DFT results

Cr2Pu5S12 (space group C2/m); DFT-HSE06; theoretical direct gap E_g^dir: 0.74 eV